DFT results

monoclinic Cu2Ta4O11 [C2/c] by r2SCAN meta-GGA → calculated band-gap energy 1.47 eV
(100)-oriented tetragonal BeCd3Te4 surface [I-42m], 9.4 Å thick layer by DFT (PBEsol) → surface energy γ 0.74 J/m^2
monoclinic Cu2NpI6 [C2/m] by r²SCAN+U+rVV10 → density of states at the Fermi energy including spin-orbit interaction 0.48 per eV per atom
monoclinic BaMo2O3(PO4)(P2O7) [Cc] by r²SCAN+U → Ba 5p electron count per atom (filled states) 6.0, occupied Ba 5p band centre relative to the VBM -11.22 eV, Mo 4d electron count per atom (filled states) 3.4, occupied Mo 4d band centre relative to the VBM -5.16 eV, P 3p electron count per atom (filled states) 1.1, occupied P 3p band centre relative to the VBM -6.24 eV
orthorhombic MnNi2Ge3 [Cmmm] by r2SCAN meta-GGA → net magnetic moment μ 0.00 Bohr magnetons per atom
cubic CsYbCl3, uniaxial strain ∥ [110]: +1.6% by SG4 → lowest zone-center optical phonon frequency (negative if imaginary) 38.87 cm-1, relative permittivity ε_r (electronic contribution, averaged over directions) 2.856, long-wavelength index of refraction (isotropic average) 1.690
trigonal RuIrPd [P3m1] by r2SCAN meta-GGA → a 2.715 Å, c-axis length 13.33 Å, density 15.60 g/cc, mean nearest-neighbour distance 2.670 Å, shortest interatomic distance 2.638 Å
(100)-oriented orthorhombic RbAu2AsS4 surface [I222], 9.3 Å thick layer by r2SCAN meta-GGA → CBM depth below vacuum 4.09 eV
Be2SnGeP4 [I-4], (213) surface by r2SCAN meta-GGA (remark: may be polar) → surface energy γ 1.21 J/m^2
Tl2Sr2US6 [C2/m] by HSE06 hybrid DFT → calculated band-gap energy 2.25 eV
(10-10)-oriented rhombohedral Ta6C3N surface [R3], top layer Ta6C3N, then Ta6C3N by r2SCAN meta-GGA → electron work function 4.02 eV
monoclinic ZrO2 [P21/c], Ta on Zr's site next to a vacancy of Zr by HSE06 hybrid DFT (remark: the host may rearrange around Ta_Zr–v_Zr(+1)) → net magnetic moment of the defect with charge +1 0 μ_B
(101)-oriented tetragonal Fe2Al3 surface [I4/mmm], top layer half a layer of Al, then Fe by r2SCAN meta-GGA → electron work function 4.21 eV
Fm-3m Al(100)/P63mc GaN(10-10) by r²SCAN+rVV10 with HSE06 band edges (remark: this method failed a lab check: a barrier's change between two metals on one substrate) → n-SBH 0.945 eV, p-SBH 2.25 eV [experimental value: Al on GaN: Schottky barrier for electrons 0.8 eV (chemically cleaned, air-exposed surface, SXPS), Schottky barrier for holes 2.5 eV (p-type, chemically cleaned, air-exposed, SXPS)]
ZrTa2W [P4/mmm] by r2SCAN meta-GGA → formation energy per atom 0.06 eV atom⁻¹
monoclinic ordered PbS0.5Te0.5 [Cm] by r2SCAN meta-GGA → volume per atom 30.7 A^3/atom
orthorhombic Ca3AgBi2 [Pnma] by r²SCAN+rVV10 → net magnetic moment μ 0.00 Bohr magnetons per atom
cubic MnAu2Ga [Fm-3m], uniaxial strain ∥ [110]: -1.2% by DFT (PBEsol) → net magnetic moment μ 0.97 Bohr magnetons per atom
hexagonal CoMn3O8 [P63mc], absolute temperature 300 K by r²SCAN+U → wavenumber below which vibrational modes carry 50% of the heat current 91 cm-1, wavenumber below which vibrational modes carry 90% of the heat current 188 cm-1
monoclinic C6H14N2 [P21/c] by r²SCAN+rVV10 → energy above hull (E_hull) 122 meV per atom, cohesion energy 4.15 eV atom⁻¹, density 1.15 g/cc
tetragonal sodium tellurate (Na2TeO4) [I-42m] by r2SCAN meta-GGA (remark: without LO-TO splitting) → highest Γ-point phonon frequency 799 cm-1
rhombohedral ZrAg2Zn9 [R-3m] by r2SCAN meta-GGA → worst-axis ρ_0λ 32.1 ×10⁻¹⁶ Ω m²
tetragonal thallium indium ditelluride, In 3d5/2 core level by HSE06 hybrid DFT → binding energy relative to the valence band maximum 441.76 eV
rhombohedral KNa2TlCl6 [R3] by r²SCAN+rVV10 → energy above hull (E_hull) 25 meV per atom, cohesion energy 3.03 eV atom⁻¹, density 3.09 g/cc, DFT+SOC formation energy -1.682 eV atom⁻¹
TmFe4B [P6/mmm], (0001) surface, ending in TmFe2 over 3 Fe by r2SCAN meta-GGA → electron work function 4.48 eV
rhombohedral CaRh4Ga2Si [R-3m] by r2SCAN meta-GGA → mean Ca Bader volume 12.4 Å3, mean Rh Bader volume 18.5 Å3, mean Ga Bader volume 13.6 Å3, mean Si Bader volume 9.2 Å3
Ni3Co2Te8 [C2/m] by r2SCAN meta-GGA → Ni 3d partial density of states at the Fermi level per eV per Ni atom 0.64, Co 3d partial density of states at the Fermi level per eV per Co atom 0.52, Te 5s partial density of states at the Fermi level per eV per Te atom 0.018, Te 5p partial density of states at the Fermi level per eV per Te atom 0.44
monoclinic GdTi4C2O4 [P2/c] by r2SCAN meta-GGA → calculated band-gap energy 0.00 eV
tetragonal ordered MnFe2Si0.5Ge0.5 [P4/mmm], m/n superlattice, m = 1, n = 1 by WC → electronic density of states near the Fermi level (within about 0.4 eV) 0.865 states/eV per atom, near-E_F spin polarization -21.50 %, maximum atom-resolved spin moment 2.278 μ_B, magnetocrystalline anisotropy energy E_MCA (positive favors an easy axis) -0.072 meV per atom, magnetocrystalline anisotropy energy density (positive for an easy axis) -1.018 MJ/m³, orbital contribution to the magnetic moment of the most magnetic element 0.027 μ_B
MoCrRuPt [Pmmm] by r2SCAN meta-GGA → Mo 4d partial density of states at the Fermi level per eV per Mo atom 0.78, Cr 3d partial density of states at the Fermi level per eV per Cr atom 0.82, Ru 4d partial density of states at the Fermi level per eV per Ru atom 0.71, Pt 5d partial density of states at the Fermi level per eV per Pt atom 0.22
cubic VFeSb [F-43m], under an applied pressure of 2.5 GPa by r2SCAN meta-GGA (remark: doubtful) → lowest zone-center optical phonon frequency (negative if imaginary) 229.7 cm-1
Sr21In8Pb7 [Fm-3m], (111) surface, ending in Sr over In and, on the other side, ending in In over 3 Sr by r2SCAN meta-GGA → average surface energy of the two slab faces 0.54 J/m^2, average of the principal surface stresses (mean of both faces, tension positive) 0.7 N/m